First-principles data

Formula; Space group; Case; Method; Remark; Result
β-NaAlO2; -; -; the RPA on a second structure type (on r2SCAN's orbitals); -; "random phase approximation (RPA) energy difference, α-NaFeO2-type minus given structure 20 meV per atom; absolute value of the energy difference ΔE with respect to the α-NaFeO2 structure type in the random-phase approximation 20 meV per atom"
monoclinic In5Sn2Bi4; P2/m; -; r2SCAN+rVV10; -; density of states at the Fermi level with spin-orbit coupling 0.40 per eV per atom
monoclinic Zr2CoNi; P21/m; -; HSE12; -; theoretical E_gap 0.0 eV
tetragonal Ti4IrCu; P4/mmm; -; HSE06; -; theoretical E_gap 0.0 eV
monoclinic Pd2GeO6; C2/m; -; r2SCAN+rVV10; -; "m*_DOS,h 5.0 mₑ; valence band effective density of states Nv at 300 K 2.8e+20 per cm³; energy offset between the first and second valence bands 0.39 eV"
Ag2Ti4O9; C2/m; F on O's site, site 4i at 0.48 0 0.14, in equilibrium with the phases into which the crystal would decompose; r2SCAN with HSE06 band edges; further charges may be stable; formation energy ΔEf with the Fermi level at the center of the bandgap 0.85 eV
rhombohedral TlBiTe2; R-3m; -; Boltzmann equation in r2SCAN; -; "fractional contribution of intermode tunnelling to κph at T = 300 K from the phonon Boltzmann equation in r2SCAN 15.64 %; κph anisotropy ratio (max/min, 300 K, r2SCAN-BTE) 1.32; worst-direction phonon thermal conductivity kph at 300 K (Boltzmann transport, r2SCAN) 0.70 W/mK; average phonon broadening relative to mode frequency at 300 K from the BTE with the r2SCAN functional 5.60 %; directionally averaged lattice thermal conductivity κL at 300 K from the r2SCAN phonon BTE 0.85 W/mK"
clinopyroxene MnGeO3; -; at T = 600 K; r2SCAN+U; -; "phonon thermal conductivity (κph) 2.9 W/mK; κL (isotopically pure) 3.0 W/mK; lattice thermal conductivity κL for 100 nm grains 2.4 W/mK; lattice thermal diffusivity (D_lat) 0.92 mm²/s; CV/V 3.19 MJ/(m³ K); heat-capacity-weighted mean anharmonic linewidth relative to frequency (%) 4.5"